DFT results

When CS2 in Pa-3 is calculated with HSE06 hybrid DFT (remark: doubtful: it includes the strain energy of another functional's geometry), the energy per atom referenced to the Cmce structure is 1555 meV/atom.